{"compound": "antiperovskite Li3SeH", "method": "r2SCANh", "conventional cell volume (5 atoms) [Å³]": 60.49}
{"compound": "YScGa2O6", "space_group": "R3", "method": "MACE-MPA-0 (machine-learned potential)", "volume of the unit cell (hexagonal axes, Z = 3) [Å³]": 349.8}
{"compound": "NbWS4", "space_group": "Pm", "method": "PBE+D3(BJ)", "conventional cell volume [Å³]": 106.6, "number of atoms in the cell": 6, "volume per atom [Å³]": 17.76}
{"compound": "BaI2", "space_group": "Pnma", "method": "DFT-PBE", "volume of the unit cell [Å³]": 713.3, "number of formula units Z": 4}
{"compound": "NaNbO3", "space_group": "P4mm", "method": "WC", "cell volume (Z = 1) [Å³]": 61.71}
{"compound": "HgZn5S3Se3", "space_group": "P3m1", "method": "Stillinger-Weber (force field)", "unit cell volume [Å³]": 266.0, "number of formula units Z": 1}
{"compound": "Zr5Pt3", "space_group": "P-4m2", "method": "DFT-PBEsol", "cell volume V (Z = 1) [Å³]": 148.7}
{"compound": "Hg2Zn2STe2Se", "space_group": "Pm", "method": "PET-OMAD-S (machine-learned potential)", "volume of the unit cell [Å³]": 218.7, "number of formula units Z": 1, "volume per atom [Å³]": 27.34}
{"compound": "rock salt SrSe", "method": "DFT-r2SCAN", "volume of the conventional unit cell [Å³]": 247.0, "number of formula units Z": 4, "volume per atom [Å³]": 30.87}
{"compound": "MgTaPtAu", "space_group": "P4mm", "method": "SCAN+rVV10", "cell volume V (Z = 1) [Å³]": 63.65}
{"compound": "BaCrO4", "space_group": "Pnma", "method": "DFT-HSE06", "conventional cell volume [Å³]": 374.6, "number of formula units Z": 4}
{"compound": "NbTeI", "space_group": "P31m", "method": "r2SCAN+rVV10", "volume of the conventional unit cell [Å³]": 264.1, "number of formula units Z": 3}
{"compound": "S", "space_group": "C2/m", "method": "PBE+D3(BJ)", "unit cell volume [Å³]": 102.5, "number of atoms in the cell": 6}
{"compound": "Cd2SnGeN4", "space_group": "I-4", "method": "DFT-PBEsol", "unit cell volume [Å³]": 226.9, "number of formula units Z": 2, "volume per atom [Å³]": 14.18}
{"compound": "Li4CaTeI4", "space_group": "P3m1", "method": "DFT-r2SCAN", "volume of the conventional unit cell [Å³]": 329.7, "number of atoms in the cell": 10, "volume per atom [Å³]": 32.97}
{"compound": "Ti2HgO2", "space_group": "P4mm", "method": "DFT-PBE", "volume of the conventional unit cell [Å³]": 90.15, "number of atoms in the cell": 5}